compound, symmetry, theory, result
Sr3BaF8, #221, PET-OMAD-S (machine-learned potential), unit cell volume 201.3 Å³; number of formula units Z 1
Na2K3I5, #71, r2SCAN+D3(BJ)-ATM, unit cell volume 784.5 Å³; number of atoms in the cell 20; volume per atom 39.22 Å³
Mo2TiSi3C6, #156, r2SCAN meta-GGA, unit cell volume (Z = 1) 138.8 Å³
In3BAs4, Pmm2, GFN1-xTB (tight binding), unit cell volume (8 atoms) 183.4 Å³
MnCsSb, #129, GGA-PBE, unit cell volume (Z = 2) 203.8 Å³
SnCoRh2, #139, GGA-PBEsol, unit cell volume (8 atoms) 113.9 Å³; volume per atom 14.24 Å³
SnIn7Ba2, #115, PET-OMat-S (machine-learned potential), unit cell volume (10 atoms) 316.6 Å³
AlGaBSb3, #8, GGA-PBEsol, unit cell volume 297.2 Å³; number of atoms in the cell 12
La3Y2LuSb3As3, Cm, r2SCAN+rVV10, unit cell volume 697.5 Å³; number of atoms in the cell 24
hexagonal gallium(III) nitride, -, revPBE, unit cell volume 47.84 Å³; number of formula units Z 2
InLi5O4, #10, HSE06 hybrid DFT, unit cell volume 91.02 Å³; number of formula units Z 1
Al8CoHf2, #123, r2SCAN meta-GGA, unit cell volume (Z = 1) 177.2 Å³
CdAg2GeS2Te2, #42, GGA-PBEsol, unit cell volume 846.2 Å³; number of formula units Z 4; volume per atom 26.44 Å³
Pd2ZrCeSb2, #12, GGA-PBEsol, unit cell volume 253.2 Å³; number of formula units Z 2; volume per atom 21.10 Å³
C13H16FN5O2S2, #2, r2SCAN+rVV10, unit cell volume 747.2 Å³; number of formula units Z 2
TiZrS4, #10, r2SCAN+rVV10, unit cell volume (6 atoms) 126.3 Å³